Task: estimate the HSE06 result for CdMn3Se2Te2 (R3m) (on the lattice of CdZn3Se2Te2).
Answer: total magnetic moment per atom 1.88 μB per atom